Computed values

| Compound | Space group | Case | Theory | Result |
|---|---|---|---|---|
| ScFrTe2 | P6_3/mmc | - | MS0 | mean atomic volume 37.4 Å³/atom |
| GdFrO2 | P6_3/mmc | - | r2SCAN | energy above the hull (EAH) 6 meV/atom; ρ 8.62 g cm⁻³; formation energy per atom including spin-orbit coupling -2.722 eV/atom |
| VNbO5 | Pnma | CB electrons | r2SCAN + SOC | peak relaxation-time-normalized power factor at room temperature 6.7 ×10¹⁰ W/(m K² s); peak relaxation-time-normalized power factor at 600 K 17 ×10¹⁰ W/(m K² s); peak relaxation-time-normalized power factor at 900 K 29 ×10¹⁰ W/(m K² s) |
| GdK3I6 | C2 | - | r2SCAN+rVV10 | B0 8 GPa |
| In2Co3Nb | P4/mmm | - | r2SCAN | mean net atomic charge of Nb from Bader analysis 0.99 e; mean net atomic charge of Co from Bader analysis -0.47 e; mean net atomic charge of In from Bader analysis 0.21 e |
| C7H7CoNO6 | C2/c | - | r2SCAN+rVV10 | elastic modulus c11 141 GPa; elastic modulus c12 48.3 GPa; elastic modulus c13 16.8 GPa; elastic modulus c22 115 GPa; elastic modulus c23 18.7 GPa; elastic modulus c33 25.5 GPa |
| ordered ZnS0.25Se0.75 | Amm2 | -1.5% strain along [010], no Poisson relaxation | LMBJ | mh* (harmonic average over directions) 0.429 mₑ |
| Mg2HfTiN4 | P2/m | +1.5% uniaxial strain along [001] | r2SCAN | calculated E_gap 0.96 eV |